First-principles data

- PdMnSb [I-4m2]: WC (remark: not the ground state) total magnetic moment per formula unit 0.00 μ_B
- PaSiSe [P4/nmm]: DFT (r2SCAN) (remark: the magnetic order is undecided) total magnetic moment per formula unit 0.00 μ_B
- Li3Fe4CoO8 [P-1]: PBE+U (remark: another spin order may be lower) total magnetic moment per formula unit 4.0 μ_B
- kappa-Fe3AlC [Pm-3m]: DFT (PBE) total magnetic moment per formula unit 3.10 μ_B
- YPaPt4 [Cmcm]: DFT (r2SCAN) total magnetic moment per formula unit 0.00 μ_B
- Co5Ni3Pt2 [Amm2]: HISS (remark: another spin order may be lower) total magnetic moment per formula unit 13.80 μ_B
- TiAlO3 [Pnma]: SCAN (remark: other calculations of this phase find no net moment) total magnetic moment per formula unit 1.0 μ_B
- AgRh3Fe2O8 [R3m]: DFT (r2SCAN) total magnetic moment per formula unit 0.00 μ_B